{"compound": "a-W–P–N (67 at.% W, 5 at.% P and 28 at.% N)", "method": "DFT (r2SCAN)", "remark": "a learned potential made the glass; this method failed its lab check", "overall thermal conductivity λ at 300 K [W/m·K]": 4.06, "electronic thermal conductivity at 300 K [W/m·K]": 3.54, "lattice component of the thermal conductivity at 300 K [W/m·K]": 0.52}